{"formula": "BiNbO4", "sg": "P-1", "xc": "r2SCAN meta-GGA", "density [g/cm3]": 7.36, "ΔE vs. competing phases [meV/atom]": 7, "cohesive energy Ec [eV atom⁻¹]": 5.62, "measured": "BiNbO4 (phase not stated): density 7.297 g/cm³ (from XRD lattice parameters)"}
{"formula": "Hf₀.₃₈Zr₀.₂₉La₀.₂₁Mg₀.₁₂O₀.₈₉N₀.₅₉ glass", "xc": "r2SCAN+rVV10", "remark": "a learned potential made the glass", "density [g/cm3]": 7.08}
{"formula": "CsNiS2", "sg": "R-3m", "xc": "r2SCAN meta-GGA", "density [g/cm3]": 4.845, "mean nearest-neighbour distance [Å]": 2.646, "lattice parameter along the a axis [Å]": 3.647, "cell parameter along the c axis [Å]": 22.82, "avg. distance from Ni to its 6 NNs [Å]": 2.399}
{"formula": "Ga₃VO₆", "sg": "Cm, monoclinic", "xc": "r2SCAN+U", "density [g/cm3]": 5.53, "ΔE vs. competing phases [meV/atom]": 5}
{"formula": "BaCaMg2P2F2", "sg": "P4/nmm", "xc": "r2SCAN meta-GGA", "density [g/cm3]": 3.38, "ΔE vs. competing phases [meV/atom]": 56, "cohesive energy Ec [eV atom⁻¹]": 4.26}
{"formula": "Si₀.₄Al₀.₃₈B₀.₂₂O₁.₃N₀.₂₇ glass", "xc": "r2SCAN+rVV10", "remark": "a learned potential made the glass", "density [g/cm3]": 2.553, "Young's modulus [GPa]": 94.317, "average cation coordination": 3.896, "average bond length [Å]": 1.681, "E_form [eV atom⁻¹]": -2.572}
{"formula": "CaScBi", "sg": "P4/nmm, tetragonal", "xc": "r2SCAN meta-GGA", "density [g/cm3]": 5.66, "ΔE vs. competing phases [meV/atom]": 39, "cohesive energy Ec [eV atom⁻¹]": 3.58, "density of states at the Fermi level [per eV per atom]": 0.70}
{"formula": "Be₄NiO₅", "sg": "Pca2₁, orthorhombic", "xc": "r2SCAN+U", "density [g/cm3]": 3.89, "ΔE vs. competing phases [meV/atom]": 37}
{"formula": "ordered TiS₁.₂₅Te₀.₇₅", "sg": "P3m1, trigonal", "xc": "rVV10", "density [g/cm3]": 4.429, "mean nearest-neighbour distance [Å]": 2.565, "lattice parameter along the a axis [Å]": 3.564, "cell parameter along the c axis [Å]": 25.04, "Ti-site bond length averaged over the 6 nearest neighbours [Å]": 2.583}
{"formula": "Sr3Pt4Cd7", "sg": "C2/m", "xc": "r2SCAN meta-GGA", "density [g/cm3]": 9.37, "ΔE vs. competing phases [meV/atom]": 18, "cohesive energy Ec [eV atom⁻¹]": 3.13, "density of states at the Fermi level [per eV per atom]": 0.41}
{"formula": "amorphous Hf59Si18Al15Ti8 oxide", "xc": "r2SCAN+rVV10", "remark": "a learned potential made the glass", "density [g/cm3]": 7.008, "Young's modulus [GPa]": 134.878, "average cation coordination": 5.652, "average bond length [Å]": 2.001, "E_form [eV atom⁻¹]": -3.470}
{"formula": "Mn₂RhS₆", "sg": "C2/m, monoclinic", "xc": "r2SCAN+rVV10", "density [g/cm3]": 4.12}